r2SCAN+rVV10 with HSE06 band edges gives a vertical MoSTe/phosphorene heterostructure of monolayers an electron barrier from phosphorene into MoSTe of 0.511 eV.

r2SCAN+SOC predicts that Fe₂RuTa [P4mm] has an orbital moment μ_L of Ta for spins parallel to the a axis of -0.025 μ_B.

r2SCAN meta-GGA predicts that Ag₄In₈Sr [I4/mmm] has a superconducting gap Δ of 0.13 meV, a London penetration depth λ_L of 47 nm, a superconducting coherence length of 950 nm, an electronic heat capacity coefficient renormalised by electron-phonon coupling of 15 mJ/(K² mol of formula units), an electronic density of states N(E_F) for both spin directions of 0.31 per eV per atom and a plasma energy ħω_p of 5.3 eV.

r2SCAN+U predicts that Na₂Mn(SO₄)₂·4H₂O [P2₁/c] has a vibrational free energy at 50 K of 156 meV/atom, a vibrational free energy at 100 K of 155 meV/atom, a vibrational free energy at 200 K of 147 meV/atom, a vibrational free energy at 298 K of 133 meV/atom, a vibrational free energy at 600 K of 65 meV/atom and a vibrational free energy at 1000 K of -70 meV/atom.

r2SCAN meta-GGA predicts that Mg₃Zr₂ [R3̄m] has a worst-axis resistivity scaling figure of merit ρ_0 × λ of 30.8 ×10⁻¹⁶ Ω m².

HSE06 hybrid DFT predicts that N on O's site in BaMgO2 [Cmcm] (site 4c at 0 0.69 0.25) has a (+/0) CTL above the VBM of 1.25 eV, a (+/0) CTL below the CBM of 3.44 eV, a (0/−) CTL above the VBM of 2.55 eV and a (0/−) CTL below the CBM of 2.14 eV.

r2SCAN meta-GGA predicts that Al₄As₂BaO₁₂ [I4/m] has a highest lattice vibrational frequency of 876 cm⁻¹, a highest zone-centre LO frequency of 869 cm⁻¹, an average phonon frequency ⟨ω⟩ of 465 cm⁻¹, a Debye temperature from the mean lattice vibrational frequency of 892 K, a largest phonon band gap of 0 cm⁻¹ and a vibrational energy at 0 K of 86.4 meV/atom.

r2SCAN meta-GGA gives samaria [Ia3̄] an electron band mass of 0.55 m₀.

r2SCAN+rVV10 predicts that MgN2I2 [C2/m] has a V_zz(Mg) of -0.019 ×10²¹ V/m², an EFG asymmetry parameter η at the Mg site of 0.03, an unsigned quadrupole coupling constant (QCC) of Mg of 0.091 MHz, a highest-frequency Mg NQR line of 0.027 MHz, a V_zz(N) of -11.5 ×10²¹ V/m² and an EFG asymmetry parameter η at the N site of 0.00.

r2SCAN meta-GGA predicts that hole self-trapping in HgMgP₄Si₂ [I4̄] (remark: no self-trapped carrier was found) has a polaron binding energy of 0.00 eV.

DFT (PBEsol) predicts that Si₂Sn [P2/m] has a volume of 24.4 A^3/atom.

HSEsol gives Pt₄Ti₃ [I4/mmm] (uniaxial strain ε = +1.6% along [100]) a volume of 15.5 A^3/atom.